At the r²SCAN level, La3Pd12Ga (P4/mmm) shows an E_hull of 34 meV atom⁻¹, a cohesive energy (E_coh) of 4.71 eV per atom, a D(EF) of 0.35 per eV per atom, a band-structure Sommerfeld coefficient γ_band of 13.0 mJ/(mol K²) and a ρ_calc of 10.39 g/cm³.
According to a learned potential, harmonic, on a structure that the potential relaxed and DFT didn't, PbGe7O16 (C2) has a first phononic band gap edge ratio from a machine-learned interatomic potential (upper/lower, 1 when there is no gap) of 1.26, a vibrational zero-point energy calculated with a machine learning force field of 78.7 meV atom⁻¹ and a vibrational entropy at 298 K by a learned potential of 485 J/(mol K).
According to PBEsol+DMFT, Sr2Ca2Ru4SiGe3 (I4mm) (+2.4% biaxial strain in the (001) plane) has a coefficient of the T-linear term in the electronic heat capacity of 10.60 mJ/(mol K²).
At the r²SCAN+U level, ZnMnAsO6 (P-31c) shows a heat capacity Cv at 50 K of 19.8 J/(mol K), a heat capacity Cv at 100 K of 58.5 J/(mol K), a heat capacity Cv at 200 K of 125.1 J/(mol K), a heat capacity Cv at 298 K of 164.7 J/(mol K), a heat capacity Cv at 600 K of 206.1 J/(mol K) and a heat capacity Cv at 1000 K of 217.8 J/(mol K).
At the r²SCAN level, BaRuZnP (P4/nmm) shows an E_hull of 102 meV atom⁻¹, a cohesive energy (E_coh) of 3.99 eV per atom, a D(EF) of 0.45 per eV per atom, a band-structure Sommerfeld coefficient γ_band of 4.20 mJ/(mol K²) and a ρ_calc of 5.81 g/cm³.
According to r²SCAN, HoAuSn (P63mc) (remark: 4f levels left out) has an E_hull of 64 meV atom⁻¹, a D(EF) of 0.11 per eV per atom, a band-structure Sommerfeld coefficient γ_band of 0.81 mJ/(mol K²), a ρ_calc of 11.47 g/cm³ and a formation energy with SOC of -0.907 eV per atom.
According to r²SCAN+U, YCu3Rh4O12 (Im-3) has an E_hull of 44 meV atom⁻¹, a D(EF) of 0.17 per eV per atom, a band-structure Sommerfeld coefficient γ_band of 8.0 mJ/(mol K²) and a ρ_calc of 7.13 g/cm³.
According to r²SCAN, YMgCu2Ge2 (P-3m1) has an E_hull of 21 meV atom⁻¹, a cohesive energy (E_coh) of 4.07 eV per atom, a D(EF) of 0.33 per eV per atom, a band-structure Sommerfeld coefficient γ_band of 4.62 mJ/(mol K²) and a ρ_calc of 6.23 g/cm³.
According to r²SCAN, SmCoGe2 (Cmcm) has a heat capacity Cv at 50 K of 31.6 J/(mol K), a heat capacity Cv at 100 K of 65.6 J/(mol K), a heat capacity Cv at 200 K of 88.0 J/(mol K), a heat capacity Cv at 298 K of 94.0 J/(mol K), a heat capacity Cv at 600 K of 98.4 J/(mol K) and a heat capacity Cv at 1000 K of 99.2 J/(mol K).
According to PBEsol+DMFT, TiAgAl6 (P4/mmm) has a coefficient of the T-linear term in the electronic heat capacity of 12.784 mJ/(mol K²).
According to PBEsol+DMFT, CaRuB (P4/nmm) has a coefficient of the T-linear term in the electronic heat capacity of 4.905 mJ/(mol K²).
At the r²SCAN+rVV10 level, NiGeSe3 (C2/m) shows a heat capacity Cv at 50 K of 39.0 J/(mol K), a heat capacity Cv at 100 K of 76.5 J/(mol K), a heat capacity Cv at 200 K of 107.0 J/(mol K), a heat capacity Cv at 298 K of 116.0 J/(mol K), a heat capacity Cv at 600 K of 122.5 J/(mol K) and a heat capacity Cv at 1000 K of 124.0 J/(mol K).